Simulation summary

Within r2SCAN+rVV10, Ba2ZnBi2 (space group Ibam) is found to have an E above hull of 0.0 meV/atom, a cohesive energy (E_coh) of 3.18 eV per atom, a D_calc of 6.76 g/cc and a spin-orbit-corrected formation energy per atom of -0.923 eV per atom.